First-principles data

crystal, space group, functional, result
CaBeSiO4, "I-4, No. 82", r²SCAN+rVV10, cell volume 158.6 Å³; number of formula units Z 2; volume per atom 11.33 Å³
AlNb2Mo, "Fm-3m, No. 225", r²SCAN, cell volume 268.3 Å³; number of atoms in the cell 16
TiGeO3, "I4/m, No. 87", HSE, cell volume (Z = 8) 577.2 Å³
Ti4AgAl5, P4/mmm, r²SCAN, cell volume (10 atoms) 160.9 Å³
MoWN2, "P3m1, No. 156", GGA-PBE, cell volume 162.2 Å³; number of formula units Z 4; volume per atom 10.14 Å³
A15 Mo3Ge, Pm-3n, HSE, cell volume (Z = 2) 118.3 Å³
LaRuRh2B, P4/mmm, revTPSS, cell volume (5 atoms) 76.06 Å³; volume per atom 15.21 Å³
Cu6B12O25, "P1, No. 1", r²SCAN+U, cell volume (Z = 1) 384.0 Å³